Simulation summary

- ClF3Sn2 [P213, cubic]: HSE06 computed width of the largest electronic gap close to E_F 4.554 eV, computed gap between the highest occupied and lowest unoccupied levels 4.554 eV
- zinc telluride (110)/cadmium tin arsenide (110) heterostructure: r2SCAN+rVV10 with HSE06 band edges (remark: not checked against measurements) valence band offset ΔE_v (positive if lower in CdSnAs2) -0.23 eV, conduction band offset ΔE_c (positive if lower in CdSnAs2) 1.62 eV
- Cu3Ga2Ti3 [Pmmm, orthorhombic]: r2SCAN first-neighbor distance r(Cu–Cu) 2.60 Å, minimum Ti–Ga interatomic distance 2.61 Å, minimum Ti–Cu interatomic distance 2.62 Å
- amorphous SiSrON (27.9 at.% Si, 12.6 at.% Sr, 41.7 at.% O and 17.9 at.% N): r2SCAN+rVV10 (remark: a learned potential made the glass) mass density 3.364 g cm⁻³, elastic modulus 88.573 GPa, cation coordination number (mean) 4.898, mean nearest-neighbour bond distance 2.099 Å, formation energy E_f -2.513 eV/atom
- F-43m AlAs(111)A on P-3m1 La2O3(0001): r2SCAN+rVV10 work of interfacial separation 1.85 J m-2, d_min (film–substrate) 1.84 Å, interface dipole 1.76 eV
- B4MoNbW2 [Amm2, orthorhombic]: r2SCAN average Bader volume per Nb atom 11.6 Å^3, average Bader volume per W atom 13.5 Å^3, average Bader volume per Mo atom 12.6 Å^3, average Bader volume per B atom 8.3 Å^3
- Ir3Ru3V2 [P-6m2, hexagonal]: r2SCAN elastic constant C11 560 GPa, elastic constant C12 202 GPa, elastic constant C13 197 GPa, elastic constant C33 612 GPa, elastic constant C44 156 GPa
- Ni2SnY2(011) surface [Immm, orthorhombic], a half-occupied layer of Sn termination above YNi: r2SCAN tensile surface stress τ averaged over in-plane directions 1.5 N/m